First-principles data

1. Ru2P (space group Pnma): r²SCAN conventional cell volume 157.7 Å³, number of formula units Z 4
2. Ti3Si (space group Pmmn): PET-MAD-S 1.6 (machine-learned potential) conventional cell volume (8 atoms) 123.9 Å³
3. Ru3Rh (space group Pmm2): r2SCAN+rVV10 unit cell volume 53.68 Å³, number of formula units Z 1, volume per atom 13.42 Å³
4. GaAlInB5N8 (space group Pm): PET-OMAD-S (machine-learned potential) conventional cell volume 131.6 Å³, number of atoms in the cell 16
5. Fe2Pt3Co2 (space group C2/m): GGA-PBEsol volume of the unit cell 180.4 Å³, number of formula units Z 2
6. GaAl2P2As (space group Imm2): CHGNet 0.3.0+D3(BJ) (machine-learned potential) volume of the conventional unit cell (12 atoms) 250.4 Å³
7. Cd3Zn (space group Pm-3m): GGA-PBEsol unit cell volume 76.72 Å³, number of formula units Z 1
8. monoclinic WO3 (space group P21/c): r2SCANh unit-cell volume (32 atoms) 427.5 Å³
9. MgZr2In (space group Fm-3m): r²SCAN cell volume 349.1 Å³, number of atoms in the cell 16, volume per atom 21.82 Å³
10. φ-AgIn2 (space group I4/mcm): r²SCAN unit cell volume (12 atoms) 269.9 Å³
11. Au2PdAg (space group F-43m): optB88-vdW conventional cell volume (16 atoms) 277.1 Å³, volume per atom 17.32 Å³
12. Co5Al4 (space group I4/mmm): MEAM (force field) volume of the unit cell 225.6 Å³, number of atoms in the cell 18
13. YGaN2 (space group R-3m): r²SCAN unit cell volume (hexagonal axes, Z = 3) 143.5 Å³
14. Cd4TeSe2S (space group P-42m): GGA-PBEsol conventional cell volume (8 atoms) 227.9 Å³
15. CoCuAl3 (space group P3m1): PW91 unit cell volume 71.88 Å³, number of formula units Z 1, volume per atom 14.38 Å³
16. MoTa2W3 (space group P4/mmm): GGA-PBEsol cell volume 96.98 Å³, number of formula units Z 1
17. Na6SiTe (space group Pmmm): GGA-PBEsol conventional cell volume (Z = 1) 297.2 Å³
18. ZnIn2SiP4 (space group I-42m): r²SCAN unit cell volume (Z = 2) 354.9 Å³
19. Sr2IrAl (space group R3m): r²SCAN cell volume V (hexagonal axes) 398.2 Å³, number of formula units Z 3
20. Ba2CdO2S (space group R3m): r2SCAN+rVV10 unit-cell volume (hexagonal axes, 18 atoms) 411.1 Å³
21. BaSr2Sb2O8 (space group R-3m): r²SCAN cell volume (hexagonal axes, Z = 3) 631.8 Å³
22. CoNi7Si2Ge2 (space group Pm): r²SCAN cell volume V (Z = 1) 133.1 Å³
23. ScAl3O6 (space group Cm): GGA-PBEsol cell volume (Z = 2) 206.1 Å³, volume per atom 10.31 Å³
24. TaW2Mo5 (space group I4/mmm): TM unit cell volume 254.1 Å³, number of formula units Z 2